CoTiNi2N (P4/mmm) was studied in MACE-MPA-0 (machine-learned potential), where its formation energy per atom equals -0.1 eV/atom.